{"compound": "trigonal ordered MoPtSe2.5Te1.5", "space_group": "P3m1", "method": "HSE06 hybrid DFT", "remark": "doubtful: it includes the strain energy of another functional's geometry", "formation energy from the elements [eV atom⁻¹]": -0.26}
{"compound": "monoclinic LiBa2Fe2N3", "space_group": "C2/c", "method": "r2SCAN meta-GGA", "bulk modulus K [GPa]": 69}
{"compound": "hexagonal Te2Se", "space_group": "P63mc", "method": "r²SCAN+rVV10", "bulk modulus K [GPa]": 28}
{"compound": "monoclinic La4RhGe", "space_group": "C2/c", "method": "r2SCAN meta-GGA", "σ_abs/V for a small spherical nanoparticle in water at λ = 400–700 nm [μm²/μm³]": 16, "σ_abs/V for a small spherical nanoparticle in water at λ = 700–1350 nm [μm²/μm³]": 5.1}
{"compound": "PdInTe4", "space_group": "C2/m", "method": "r²SCAN+rVV10", "width of the hyperbolic region [eV]": 0.00, "interband ε2 averaged over 800–2500 nm": 47}
{"compound": "hexagonal La2Mg12Ag7", "space_group": "P-6", "method": "r2SCAN meta-GGA", "bulk modulus K [GPa]": 54}
{"compound": "monoclinic Cu2AuBr8", "space_group": "C2/m", "method": "r²SCAN+U+rVV10", "formation energy from the elements [eV atom⁻¹]": -0.20}
{"compound": "orthorhombic ordered Cd0.2Zn0.8Se0.8S0.2", "space_group": "Imm2", "system": "p-type conduction", "method": "r²SCAN + spin-orbit coupling", "maximum PF/τ at room temperature [×10¹⁰ W/(m K² s)]": 7.1, "maximum PF/τ at 600 K [×10¹⁰ W/(m K² s)]": 25, "maximum PF/τ at 900 K [×10¹⁰ W/(m K² s)]": 50}
{"compound": "Ca70Mg5P5Zr20 glass", "method": "r2SCAN meta-GGA", "remark": "a learned potential made the glass; the alloy has partly unmixed", "specific electrical resistance at room temperature (Kubo-Greenwood) [μΩ·cm]": 126}
{"compound": "monoclinic Ba7RhAu3", "space_group": "Cm", "method": "r2SCAN meta-GGA", "formation energy from the elements [eV atom⁻¹]": -0.47}
{"compound": "tetragonal scandium tellurate (Sc2TeO6)", "space_group": "P42/mnm", "system": "Mg at the Sc position", "method": "r²SCAN with HSE06 band edges", "remark": "further charges may be stable", "emission linewidth at room temperature for electron capture by the 0 charge state [eV]": 0.70}
{"compound": "Sc5Mg2Rh2Pd", "space_group": "P4/mbm", "method": "r2SCAN meta-GGA", "mean atoms-in-molecules (AIM) charge on Sc [e]": 1.37, "mean atoms-in-molecules (AIM) charge on Mg [e]": 0.63, "mean atoms-in-molecules (AIM) charge on Rh [e]": -2.94, "mean atoms-in-molecules (AIM) charge on Pd [e]": -2.24}